Computed values

hexagonal TiMoSi in #189
functional: SevenNet-0 (machine-learned potential)
unit cell volume (Z = 3): 136.4 Å³

alpha′-gallium sesquisulfide in #9
functional: r²SCAN+rVV10
unit cell volume (20 atoms): 429.2 Å³

trigonal CdZnSe2 in #156
functional: r2SCAN
unit cell volume: 102.9 Å³
number of formula units Z: 1
volume per atom: 25.74 Å³

tetragonal gold in #139
functional: r²SCAN+rVV10
unit cell volume (2 atoms): 35.06 Å³
volume per atom: 17.53 Å³

rhombohedral ordered Si0.5Ge0.5 in #166
functional: PET-OMAD-S (machine-learned potential)
unit cell volume (hexagonal axes, 12 atoms): 254.7 Å³

Ni2MgSn in Fm-3m
functional: SevenNet-0 (machine-learned potential)
unit cell volume (Z = 4): 233.1 Å³
volume per atom: 14.57 Å³

triclinic Ba2Sr4Te5S in #2
functional: GAM
unit cell volume (12 atoms): 480.8 Å³
volume per atom: 40.07 Å³

LuIn3 in Pm-3m
functional: r2SCAN
unit cell volume (4 atoms): 94.87 Å³

trigonal MgYAlSi2 in #156
functional: HSE06
unit cell volume (Z = 1): 105.9 Å³

tetragonal Pt5Rh3 in #139
functional: r2SCAN
unit cell volume: 235.2 Å³
number of atoms in the cell: 16
volume per atom: 14.70 Å³

BaNi2Fe2N4 in Cmmm
functional: r2SCAN
unit cell volume (Z = 2): 286.6 Å³

orthorhombic Sc2Pd2HgAu in #38
functional: MS-PBEl
unit cell volume (Z = 2): 216.6 Å³

tetragonal ZrMo in #129
functional: EAM (force field)
unit cell volume (Z = 2): 75.28 Å³

orthorhombic Ru2CuPtO8 in #71
functional: PET-OMat-S (machine-learned potential)
unit cell volume: 257.0 Å³
number of formula units Z: 2
volume per atom: 10.71 Å³

tetragonal Li2MgCdBi2 in #115
functional: PET-MAD-S 1.6 (machine-learned potential)
unit cell volume: 158.6 Å³
number of formula units Z: 1

trigonal BaAlSiH in #156
functional: PET-OMat-S (machine-learned potential)
unit cell volume: 85.16 Å³
number of atoms in the cell: 4

Hf3ZrO8 in Pmmm
functional: PET-OMAD-S (machine-learned potential)
unit cell volume: 127.6 Å³
number of formula units Z: 1
volume per atom: 10.64 Å³

Rb2TlF3 in C2/m
functional: r2SCAN
unit cell volume: 529.9 Å³
number of formula units Z: 4

monoclinic Ba6SSe3Te2 in #12
functional: r2SCAN
unit cell volume: 923.9 Å³
number of atoms in the cell: 24

hexagonal Sr6GaN5 in #193
functional: r²SCAN+rVV10
unit cell volume: 494.9 Å³
number of atoms in the cell: 24

monoclinic ordered Sc0.75Al0.25N in #11
functional: SevenNet-0 (machine-learned potential)
unit cell volume: 171.7 Å³
number of atoms in the cell: 16

cubic Ta2CrRu in #225
functional: r2SCAN
unit cell volume (Z = 4): 243.0 Å³

tetragonal Pt2NiSn in #139
functional: LDA
unit cell volume: 116.8 Å³
number of atoms in the cell: 8

monoclinic Sr2Pt6Sn in #12
functional: r2SCAN
unit cell volume (18 atoms): 359.5 Å³